DFT results

ordered ScSe₀.₂₅S₀.₇₅ (Cmmm) by r²SCAN -> electric field gradient (EFG) Vzz at selenium nuclei -1.46 ×10²¹ V/m², Se-site field-gradient asymmetry parameter 0.87
TiSe₃ (P2₁/m) by B3PW91 -> calculated largest energy gap near the Fermi level 0.905 eV, calculated HOMO-LUMO energy gap ΔEHL 0.905 eV
FeCoP (Pnma) by r²SCAN -> rms vibrational amplitude of P in the a direction at 298 K 0.063 Å, RMS atomic displacement (P, b axis, 298 K) 0.060 Å, rms thermal displacement of P atoms parallel to c at 298 K 0.057 Å
Cs₂HgI (Cmcm) by r²SCAN+rVV10 -> width of the hyperbolic region 1.04 eV, mean ε2 over 800–2500 nm (interband only, no Drude term) 2.1
In₂GaNpCl₆ (R3) by r²SCAN+U -> energy above the convex hull 100 meV per atom, crystallographic density Dx 3.80 g/cm³
cubic YSe(100)/tetragonal BaNb₇O₉(001) interface by r²SCAN+rVV10 -> W_sep 2.01 J/m², shortest nearest-neighbor distance across the interface 2.41 Å, junction contact potential -0.46 eV
CuRuO3 (Im-3) by r²SCAN -> elastic modulus c11 419 GPa, elastic modulus c12 155 GPa, elastic modulus c44 70.1 GPa
HfRh₄Zn₂In (P4/mmm) by PBEsol with spin–orbit coupling -> superconducting Tc (mu* = 0.10) 0.00 K, superconducting Tc (mu* = 0.16) 0.00 K
diamond cubic Si (Fd-3m), C on Si's site next to Pt on Si's site by HSE -> (0/-1) CTL above the VBM 0.95 eV, (0/-1) CTL below the CBM 0.19 eV
F-43m ZnTe(110) on R-3m RbPrSe2(10-14) by r²SCAN+rVV10 -> W_sep 0.40 J/m², shortest nearest-neighbor distance across the interface 2.51 Å, interfacial dipole energy 1.25 eV
Ca₃NiCu₂Al₆ (R3̄m) by r²SCAN -> width of the hyperbolic region 0.00 eV, mean ε2 over 800–2500 nm (interband only, no Drude term) 35
rock-salt DyAs, p-type transport by HSE -> Seebeck coefficient at 900 K and a carrier concentration of 1e+18 cm⁻³ -13 μV K⁻¹, Seebeck coefficient at 900 K and a carrier concentration of 1e+19 cm⁻³ -13 μV K⁻¹, Seebeck coefficient at 900 K and a carrier concentration of 1e+20 cm⁻³ -9 μV K⁻¹, Seebeck coefficient at 900 K and a carrier concentration of 1e+21 cm⁻³ 32 μV K⁻¹
PtHg₂ (P4/mmm), (100) slab, outermost layer Hg, subsurface PtHg and, on the other side, outermost layer PtHg, subsurface Hg by r²SCAN -> average surface energy 0.66 J/m², mean tensile surface stress averaged over in-plane directions 1.4 N/m
Sr₆Fe(CN₂)₂N₃ (P2₁2₁2), (100) slab by r²SCAN (remark: perhaps lowered by a distortion) -> surface energy γ 0.8 J/m²
Sb(0001) bonded to MoO₂(100) (tugarinovite structure) by r²SCAN+rVV10 -> W_sep 0.50 J/m², metal–substrate work of adhesion Wa (not exceeding 2σ_metal) 0.50 J/m², contact angle θ 49 deg, equilibrium interfacial distance d0 2.36 Å
zavaritskite (BiOF) by r²SCAN -> incompressibility 124 GPa
Ge₃SeS₂ (P2₁/m), N_{S}, 2e site, x = 0.95, y = 0.25, z = 0.61, in the growth limit that most favours the defect by r²SCAN+rVV10 with HSE06 band edges -> formation energy (EF = Eg/2) 1.07 eV
Lu2O2Se (P63/mmc), (11-20) surface, 7.4 Å film by SCAN+rVV10 -> surface electron affinity χ 2.8 eV
CuCoSe₆ (P1̄) by r²SCAN -> dNN(Se–Se) 2.33 Å, shortest Co–Se bond length 2.36 Å, shortest Cu–Se bond length 2.42 Å
BaY₂Si₂S₈ (Cc) by r²SCAN -> density-of-states mass of conduction electrons 8.1 m₀, effective DOS Nc (T = 300 K) 5.8e+20 per cm³, energy offset of the second conduction band from the first 0.00 eV, hole effective mass mh* 5.8 m₀, hole DOS mass mdh 6.3 m₀, valence band effective density of states Nv at 300 K 3.9e+20 per cm³
Rb₂MgGeBr₆ (Fm3̄m) by r²SCAN+rVV10 shifted to the HSE06 gap -> n∞ 1.98, clamped-ion dielectric permittivity ε(∞) 3.93, refractive index n (λ = 589 nm) 2.07, Abbe number (νd) 14, direct optical absorption onset E_onset at 1 μm⁻¹ 3.58 eV, calculated absorption threshold measured from the band-gap energy 0.46 eV
La₂NiAg (P2₁/m) by r²SCAN (remark: metallic, and in good metals electrons carry most of the heat) -> B/G ratio 5.01, longitudinal acoustic velocity 3.04 km/s, transverse acoustic velocity 1.21 km/s, average speed of sound 1.37 km/s, Debye temperature 138 K, minimum lattice thermal conductivity 0.35 W/(m K)
LiBNH₅ (Pbca) by r²SCAN+rVV10 -> formation energy from the elements -0.5 eV per atom
BaCaZnTe₃ (Cmcm), mobile electrons by HSE06 with spin–orbit coupling -> peak relaxation-time-normalized power factor at 300 K with S at least 100 μV K⁻¹ in absolute value 3.3 ×10¹⁰ W/(m K² s), peak relaxation-time-normalized power factor at 600 K with S at least 100 μV K⁻¹ in absolute value 9.6 ×10¹⁰ W/(m K² s), peak relaxation-time-normalized power factor at 900 K with S at least 100 μV K⁻¹ in absolute value 22 ×10¹⁰ W/(m K² s)